ordered Hf₀.₅Ti₀.₅NiH₃ [Amm2]; derived from the RPA on formation and cohesion (on r²SCAN's orbitals); formation energy per H atom by the RPA -0.465 eV